DFT results

Within r2SCAN meta-GGA, epsilon-titanium(II) oxide is found to have a maximum phonon energy of 76 meV.